tetragonal Ba₈Sb₅Br (space group I4̄, tetragonal) | r²SCAN+rVV10 | volume of the conventional unit cell 1132 Å³ | number of formula units Z 2
Ga4BAs3Sb2 (space group R3m) | DFT (PBEsol) | unit cell volume (hexagonal axes) 684.5 Å³ | number of formula units Z 3
4H-Ag (space group P63/mmc) | DFT (PBEsol) | unit-cell volume 66.67 Å³ | number of atoms in the cell 4
tetragonal ordered Sr₀.₅Ba₀.₅F₂ (space group P4/mmm, tetragonal) | DFT (PBEsol) | volume of the unit cell 106.1 Å³ | number of atoms in the cell 6 | volume per atom 17.69 Å³
orthorhombic FeLiAsO₄ (space group C222₁, orthorhombic) | r²SCAN+U | conventional cell volume 374.9 Å³ | number of atoms in the cell 28 | volume per atom 13.39 Å³
cubic IrRbAgKH₆ (space group F4̄3m, cubic) | DFT (PBEsol) | volume of the conventional unit cell (40 atoms) 531.8 Å³ | volume per atom 13.30 Å³
monoclinic AlDy₂FrO₅ (space group P2₁/c, monoclinic) | DFT (r2SCAN) | volume of the conventional unit cell 1260 Å³ | number of formula units Z 8
rhombohedral TlK₂AsI₆ (space group R3, rhombohedral) | DFT (PBEsol) | volume of the unit cell (hexagonal axes, 30 atoms) 1264 Å³
BaMgAsBr (space group P4/nmm) | vdW-DF3-opt1 | unit cell volume 228.0 Å³ | number of formula units Z 2
orthorhombic TaScO₄ (space group Pnc2, orthorhombic) | DFT (r2SCAN) | volume of the conventional unit cell (Z = 2) 139.7 Å³
tetragonal AlCuLuBaO₅ (space group P4mm, tetragonal) | DFT (PBEsol) | unit cell volume (9 atoms) 108.7 Å³
rhombohedral Y₃B₂ (space group R3̄m, rhombohedral) | r²SCAN+D3(BJ) | unit-cell volume (hexagonal axes, 15 atoms) 343.9 Å³
rhombohedral TlLiCs₂F₆ (space group R3̄m, rhombohedral) | DFT (r2SCAN) | unit-cell volume (hexagonal axes) 1048 Å³ | number of formula units Z 6
BeCdHg2Te4 (space group P-42m) | revTPSS | volume of the unit cell (Z = 1) 253.6 Å³
cubic PdPt₃ (space group Pm3̄m, cubic) | r²SCAN+SOC | volume of the conventional unit cell (4 atoms) 60.66 Å³
KB3O5 (space group Pmc21) | hybrid DFT (HSE06) | volume of the unit cell 284.6 Å³ | number of atoms in the cell 18
tetragonal TaCr₂O₆ (space group P4₂/mnm, tetragonal) | DFT (PBE) | cell volume V (18 atoms) 189.9 Å³
β-CsCrI3 (space group Pbcn) | DFT (PBE) | unit cell volume (Z = 4) 845.0 Å³
tetragonal ordered PtSe₀.₅S₀.₅ (space group P4₂, tetragonal) | DFT (PBEsol) | conventional cell volume (16 atoms) 290.6 Å³
tetragonal Cd₄O₂SeS (space group I4̄, tetragonal) | DFT (PBEsol) | unit-cell volume (Z = 2) 331.3 Å³
MgPd6Au2 (space group P42/mnm) | DFT (r2SCAN) | cell volume V 280.1 Å³ | number of formula units Z 2
tetragonal PtNi₃Fe₃ (space group I4mm, tetragonal) | EAM (force field) | volume of the conventional unit cell 161.0 Å³ | number of formula units Z 2
KGaF4 (space group I-4m2) | DFT (PBE) | conventional cell volume 207.3 Å³ | number of formula units Z 2
Ba2Bi2O2Se3 (space group C2/m) | r²SCAN+rVV10 | unit-cell volume 473.4 Å³ | number of formula units Z 2 | volume per atom 26.30 Å³
trigonal Rh₂Zr₂N (space group P3̄m1, trigonal) | DFT (r2SCAN) | cell volume V 76.30 Å³ | number of formula units Z 1
orthorhombic Nb₂Ti (space group Cmcm, orthorhombic) | DFT (PBEsol) | volume of the unit cell (Z = 4) 205.2 Å³
CuAl (space group Cmme) | WC | unit-cell volume 209.9 Å³ | number of formula units Z 8 | volume per atom 13.12 Å³
rhombohedral SnPbSSe (space group R3m, rhombohedral) | PET-MAD-S 1.6 (machine-learned potential) | volume of the unit cell (hexagonal axes, 12 atoms) 325.3 Å³
L12 Cu₃Pd | DFT (r2SCAN) | unit cell volume (4 atoms) 50.04 Å³
monoclinic TaTlO₄ (space group P2/c, monoclinic) | vdW-DF3-opt2 | volume of the unit cell 155.9 Å³ | number of atoms in the cell 12
SrCo2O3 (space group Cmmm) | BEEF-vdW | unit-cell volume (12 atoms) 162.6 Å³
hexagonal ScCsS₂ (space group P6₃/mmc, hexagonal) | PET-OMAD-S (machine-learned potential) | unit cell volume 197.9 Å³ | number of atoms in the cell 8